Simulation summary

compound  symmetry  case  functional  result
monoclinic Lu6N2O3  C2/m  +1.5% biaxial strain parallel to (100)  HSE  average DOS within approximately ±0.4 eV of the Fermi level 0.293 states/eV per atom
orthorhombic In6Mg2Sr  Immm  neutral vacancy on the Sr sublattice, simulation box of 36 atoms  GGA-PBEsol  average DOS within approximately ±0.4 eV of the Fermi level 0.386 states/eV per atom
orthorhombic AlCdGaTi  Pmm2  -  DFT-LDA  average DOS within approximately ±0.4 eV of the Fermi level 0.397 states/eV per atom
rhombohedral AsLaSbY  R3m  neutral Sb self-interstitial, simulation box of 28 atoms  GGA-PBEsol  average DOS within approximately ±0.4 eV of the Fermi level 0.286 states/eV per atom
orthorhombic As2Bi2PSc5  Imm2  -  r²SCAN  average DOS within approximately ±0.4 eV of the Fermi level 0.166 states/eV per atom; ΔE_mix vs. Immm Sc5PBi4 and Immm Sc5PAs4 52.72 meV atom⁻¹
Ag4Cu5  P3m1  Mg substituting for Ag (site 2 of 4), 25% Mg  mBEEF  average DOS within approximately ±0.4 eV of the Fermi level 0.287 states/eV per atom
tetragonal IrRh8  I4/mmm  -  vdW-DF-cx  average DOS within approximately ±0.4 eV of the Fermi level 1.328 states/eV per atom
L12 Pt3Ti  Pm-3m  substitutional Sn impurity at the Ti site, 25% Sn doping  r²SCAN  average DOS within approximately ±0.4 eV of the Fermi level 0.447 states/eV per atom